[PBEsol] CsVCl3 in P6_3/mmc (remark: doubtful: the run may have ended in a false, metastable or unconverged electronic or spin state): unit cell volume = 255.0 Å³, number of atoms in the cell = 10
[r2SCANh] rhombohedral Bi2Te3: conventional cell volume (hexagonal axes, 15 atoms) = 545.1 Å³
[PET-OMat-S (machine-learned potential)] Ti2Pd2GaSb in Fdd2: volume of the unit cell (48 atoms) = 905.7 Å³
[LDA] GeSi2O6 in C2: conventional cell volume (18 atoms) = 217.7 Å³
[PBEsol] m-Nb12O29: unit cell volume = 1143 Å³, number of formula units Z = 2
[HISS] Li2SrSiO4 in I-42m: cell volume V (16 atoms) = 175.7 Å³
[r2SCAN+rVV10] RhPtAu2Bi6 in P21/c: cell volume (Z = 2) = 498.2 Å³
[r2SCAN+rVV10] CsPb3Sn2 in P-3m1: unit cell volume = 211.6 Å³, number of atoms in the cell = 6